Simulation summary

r2SCAN+U shifted to the HSE06 gap run on Sr2UZrO6 in P2_1/c finished: direct absorption edge (α = 1 μm⁻¹) = 2.95 eV, calculated blueshift of the absorption onset from the bandgap = 0.18 eV, direct absorption edge (α = 10 μm⁻¹) = 6.10 eV, absorption coefficient at 589 nm from direct transitions = 0.00 per μm, theoretical maximum power conversion efficiency of a 0.5 μm thick solar cell from direct absorption = 4.8 %
r2SCAN meta-GGA run on Pt6PbSn in Fm-3m finished: formation enthalpy = -0.25 eV atom⁻¹
r2SCAN+rVV10 run on C18H8B2N4O4 in P-1 finished: second-order elastic constant C11 = 19.3 GPa, second-order elastic constant C12 = 9.2 GPa, second-order elastic constant C13 = 9.2 GPa, second-order elastic constant C22 = 23.3 GPa, second-order elastic constant C23 = 11.7 GPa, second-order elastic constant C33 = 21.9 GPa
DFT (PBEsol) run on YPdBC in P4/nmm (remark: without LO-TO splitting) finished: highest-frequency Γ mode without LO–TO splitting = 1168 1/cm
r2SCAN+rVV10 run on Sr3SbSe4 in I4/mmm finished: DOS(E_F) (with SOC) = 0.11 per eV per atom
r2SCAN+D3(BJ) run on BiSb3Se6 in Pm finished: calculated energy band gap = 0.31 eV
r2SCAN meta-GGA run on Ca3Au3Zn2 in Cmcm finished: DOS(E_F) (with SOC) = 0.45 per eV per atom
DFT-LDA run on WCl3 in R-3c (remark: doubtful: a missing or small moment may come from starting with too little spin, or none) finished: density of electronic states g(E) within roughly 0.2 eV on either side of the Fermi level = 0.725 states/eV per atom
r2SCAN+rVV10 run on C12H8CdN4O2 in P2_1/c finished: calculated energy band gap = 2.18 eV
r2SCAN meta-GGA run on MgIrSn in P4/nmm finished: bare intraband plasma frequency ħω_p = 4.58 eV, unscreened plasma energy (minimum over polarisation directions) = 4.07 eV, lowest volume plasmon energy E_p = 17.61 eV, solar absorptance of an opaque sample = 51 %, VLT (10 nm film) = 29 %, energy width ΔE of the hyperbolic window = 0.00 eV
r2SCAN meta-GGA run on Sc5Zn2Sb in I4/mcm finished: reflectance at 450 nm = 40 %, reflectance at 550 nm = 42 %, reflectance at 633 nm = 51 %, reflectance at 650 nm = 53 %
SevenNet-l3i5 (machine-learned potential) run on MoCu2Au2 in P-3m1, on the lattice of MoPd2Au2 finished: frequency of the lowest Γ-point optical mode (negative values denote imaginary frequencies) = 13.65 1/cm